Within r2SCAN, Y3ZrH12 (Imm2) is found to have a magnetic moment of 0.00 μB/formula unit. Within PBE, AgBrCl4 (No. 15) is found to have a magnetic moment of 0.00 μB/formula unit. FeCl3 (P-62c) was studied in r²SCAN+rVV10, where its magnetic moment equals 0.00 μB/formula unit. Zn4Fe3Ru (No. 123) was studied in HSE06 (remark: doubtful: the cell isn't fully relaxed; another spin order may be lower), where its magnetic moment equals 9.39 μB/formula unit.